Simulation summary

Crystal	Space group	Case	Method	Remark	Result
Mo₂B(101) grown on cubic ZnS(110)	-	-	r2SCAN+rVV10	this method failed a lab check: work of separation	separation work 2.13 J/m²
La6AsP4	Cmcm	-	r2SCAN+rVV10	-	E_form -1.67 eV per atom
C₂H₅ClN₄	P2₁/c	-	hybrid DFT (HSE06)	-	calculated electronic band gap 5.57 eV
ThZr₂F₁₂	C2/m	mobile electrons	r2SCAN + spin-orbit coupling	-	maximum power factor per unit relaxation time (PF/τ) at 300 K 4.5 ×10¹⁰ W/(m K² s); maximum power factor per unit relaxation time (PF/τ) at 600 K 5.0 ×10¹⁰ W/(m K² s); maximum power factor per unit relaxation time (PF/τ) at 900 K 4.6 ×10¹⁰ W/(m K² s)